DFT results

orthorhombic RbPb2BiSe4 in Pmm2, orthorhombic was studied in r²SCAN+rVV10, where its volume of the conventional unit cell equals 243.1 Å³ and its number of formula units Z equals 1.